1. orthorhombic LuLaB8 (space group No. 26): MACE-MPA-0 (machine-learned potential) unit-cell volume (20 atoms) 209.5 Å³
2. W: revTPSS unit cell volume (2 atoms) 31.65 Å³, volume per atom 15.83 Å³
3. rhombohedral Cu2RhIrO4 (space group No. 166): DFT-r2SCAN volume of the conventional unit cell (hexagonal axes, 24 atoms) 287.5 Å³
4. NiAs-type AlAs: SCAN conventional cell volume (4 atoms) 72.16 Å³, volume per atom 18.04 Å³
5. Mg2Sc2Ni (space group Fmmm): DFT-r2SCAN unit cell volume (Z = 4) 403.2 Å³
6. AgCoPd2As2 (space group P-4m2): r2SCAN+rVV10 volume of the conventional unit cell 92.90 Å³, number of formula units Z 1
7. rhombohedral ordered CdS0.2Te0.8 (space group No. 160): Stillinger-Weber (force field) volume of the conventional unit cell (hexagonal axes) 959.9 Å³, number of atoms in the cell 30, volume per atom 32.00 Å³
8. trigonal In4Al2P3Sb3 (space group No. 156): DFT-PBE volume of the conventional unit cell (12 atoms) 353.2 Å³
9. monoclinic Li2SnO3 (space group No. 15): DFT (LDA) volume of the unit cell 277.5 Å³, number of formula units Z 4
10. tetragonal Cd3BeTe4 (space group No. 121): DFT-r2SCAN cell volume 507.0 Å³, number of formula units Z 2, volume per atom 31.69 Å³
11. cubic Bi2O3 (space group No. 227): DFT-r2SCAN conventional cell volume 1450 Å³, number of atoms in the cell 80
12. In3VO6 (space group R3): r2SCAN+U volume of the unit cell (hexagonal axes, 30 atoms) 362.4 Å³
13. NaICl6 (space group R-3): r2SCAN0+SOC cell volume (hexagonal axes, 24 atoms) 667.8 Å³
14. UReB4 (space group Cmmm): SevenNet-0 (machine-learned potential) volume of the unit cell (Z = 4) 247.1 Å³
15. tetragonal PbZnSbF (space group No. 129): DFT-PBEsol cell volume 169.3 Å³, number of atoms in the cell 8, volume per atom 21.16 Å³
16. full-Heusler ScPd2Sn: DFT-r2SCAN unit cell volume (Z = 4) 279.6 Å³